[r²SCAN] monoclinic GaAuPd₂O₅ (space group Pm): unit cell volume (Z = 4) = 462.2 Å³, volume per atom = 12.84 Å³